{"compound": "In4GaAsP4", "space_group": "R3m", "method": "r2SCAN meta-GGA", "unit cell volume (hexagonal axes, 30 atoms) [Å³]": 755.4, "volume per atom [Å³]": 25.18}
{"compound": "orthorhombic holmium ferrite", "method": "r²SCAN+D4", "unit cell volume (Z = 4) [Å³]": 220.0}
{"compound": "barium chromate(VI) (BaCrO₄)", "space_group": "No. 88", "method": "PET-MAD-S 1.6 (machine-learned potential)", "unit cell volume (Z = 4) [Å³]": 374.3, "volume per atom [Å³]": 15.59}
{"compound": "Ta2Co", "space_group": "I4/mcm", "method": "LAK", "unit cell volume (12 atoms) [Å³]": 191.8}
{"compound": "GeSiO₄", "space_group": "No. 30", "method": "rigid-ion Morse (force field)", "unit cell volume [Å³]": 109.1, "number of formula units Z": 2, "volume per atom [Å³]": 9.095}
{"compound": "NiAl2O5", "space_group": "P-1", "method": "r²SCAN+U", "unit cell volume (32 atoms) [Å³]": 284.5}
{"compound": "chalcopyrite MgSiP2", "space_group": "I-42d", "method": "DFT (PBEsol)", "unit cell volume [Å³]": 331.3, "number of formula units Z": 4}
{"compound": "GaHg₂AgSe₄", "space_group": "No. 121", "method": "r2SCAN meta-GGA", "unit cell volume [Å³]": 434.6, "number of atoms in the cell": 16}
{"compound": "NaP3", "space_group": "R-3m", "method": "r2SCAN meta-GGA", "remark": "doubtful: it relaxed to a cell whose proportions differ from the given one's by over 8%", "unit cell volume (hexagonal axes) [Å³]": 382.9, "number of atoms in the cell": 12}
{"compound": "Ag₂BeI₂Br₂", "space_group": "No. 42", "method": "PET-OMAD-S (machine-learned potential)", "unit cell volume (Z = 4) [Å³]": 857.1}
{"compound": "alpha-quartz germanium oxide", "space_group": "No. 154", "method": "SCAN", "unit cell volume (9 atoms) [Å³]": 120.2}
{"compound": "Mg₇Se₅Te₂", "space_group": "No. 160", "method": "PET-OMat-S (machine-learned potential)", "unit cell volume (hexagonal axes, Z = 3) [Å³]": 1218}
{"compound": "AlRbTe₂", "space_group": "No. 140", "method": "r2SCAN meta-GGA", "unit cell volume [Å³]": 558.6, "number of formula units Z": 4}
{"compound": "ZnGeH6", "space_group": "Imma", "method": "PET-OMat-S (machine-learned potential)", "unit cell volume (Z = 4) [Å³]": 410.2, "volume per atom [Å³]": 12.82}
{"compound": "Ti₄MgGeN₄", "space_group": "No. 194", "method": "r2SCAN meta-GGA", "unit cell volume [Å³]": 217.0, "number of atoms in the cell": 20}
{"compound": "wurtzite aluminium nitride", "method": "PET-MAD-S 1.6+D3(BJ) (machine-learned potential)", "unit cell volume (4 atoms) [Å³]": 41.21}
{"compound": "WMoSe4", "space_group": "P-3m1", "method": "GFN1-xTB (tight binding)", "unit cell volume [Å³]": 231.9, "number of formula units Z": 2}
{"compound": "KNaAsH", "space_group": "P3m1", "method": "HSE06 hybrid DFT", "unit cell volume [Å³]": 99.66, "number of formula units Z": 1, "volume per atom [Å³]": 24.92}
{"compound": "InCu", "space_group": "No. 166", "method": "DFT (PBEsol)", "unit cell volume (hexagonal axes, Z = 3) [Å³]": 104.1}
{"compound": "NaKAsP₂", "space_group": "No. 69", "method": "r²SCAN+rVV10", "unit cell volume (40 atoms) [Å³]": 990.4}
{"compound": "Sn₂Ge₂SSe₃", "space_group": "No. 6", "method": "rVV10", "unit cell volume (8 atoms) [Å³]": 209.7, "volume per atom [Å³]": 26.21}
{"compound": "CdGeAs₂N₄", "space_group": "No. 4", "method": "r²SCAN+rVV10", "unit cell volume [Å³]": 237.6, "number of formula units Z": 2}
{"compound": "cesium heptafluorotungstate(VI) (CsWF₇)", "space_group": "No. 146", "method": "r2SCAN meta-GGA", "unit cell volume (hexagonal axes) [Å³]": 452.8, "number of formula units Z": 3}
{"compound": "tungsten trisulphide (WS₃)", "space_group": "No. 74", "method": "HSE06 hybrid DFT", "unit cell volume (Z = 4) [Å³]": 305.8}